Simulation summary

At the LDA level, the cesium sodium selenide Cs3NaSe (space group Pm-3m, No. 221) shows a calculated band gap of 0.29 eV.
According to r²SCAN, Ta5Nb3 (space group P4/mmm) has a states at the Fermi level of 1.31 per eV per atom.
According to r2SCAN + SOC, boron subarsenide (space group R-3m, No. 166) has a r2SCAN gap with the coupling of 2.88 eV. As measured, it has a band gap of 3.2 eV.
According to SevenNet-l3i5 (machine-learned potential), the barium tin oxide BaSn2O3 (space group Imma, No. 74) (remark: doubtful: it relaxed to a cell whose proportions differ from the given one's by over 8%) has a lowest optical phonon at the zone centre (negative if imaginary) of 47.45 cm⁻¹.